Computed values

pyrochlore Lu2Ti2O7; MACE-MPA-0 (machine-learned potential); conventional cell volume 1010 Å³; number of atoms in the cell 88
CuS (Fm-3m); hybrid DFT (HSE06); volume of the conventional unit cell 115.3 Å³; number of atoms in the cell 8; volume per atom 14.41 Å³
VAs (P63/mmc); PET-OMat-S (machine-learned potential); unit-cell volume 61.34 Å³; number of atoms in the cell 4
laitakarite (Bi4Se3); r2SCAN+rVV10; cell volume V (hexagonal axes) 643.6 Å³; number of formula units Z 3
MoP (P-6m2); WC; volume of the unit cell 28.65 Å³; number of formula units Z 1
Mg3Ni3P4 (P-43m); DFT (r2SCAN); unit cell volume 160.6 Å³; number of atoms in the cell 10
Sc9Al3N2 (P-3m1); DFT (r2SCAN); cell volume 260.7 Å³; number of atoms in the cell 14
Ca2Pb3Si3 (P-4m2); PET-MAD-S 1.6 (machine-learned potential); conventional cell volume (8 atoms) 192.8 Å³; volume per atom 24.10 Å³